DFT results

compound; space group; functional; remark; conventional cell volume (6 atoms) [Å³]
PbCuH₄; P4/mmm; MACE-MPA-0 (machine-learned potential); doubtful: it relaxed to a cell whose proportions differ from the given one's by over 8%; 71.79